[PBEsol+D4] ordered CsLi2P0.5Sb0.5 (Pmm2, No. 25): atomic volume = 26.9 Å^3/atom
[AK13] CsRb2TlCl4 (P2/m, No. 10) (remark: doubtful): average electron effective mass = 1.89 m₀
[r²SCAN] PbZnP2O7 (P21/c): electronic part of the relative permittivity (εel) = 3.24, vibrational part of the static dielectric constant = 9.70, RI = 1.80, Δn = 0.044, reflectance in the transparent region below the gap = 0.082, electronic polarizability volume = 14.5 Å³ per formula unit
[r2SCANh] In12RhV3O28 (P1, No. 1): theoretical band-gap energy = 1.40 eV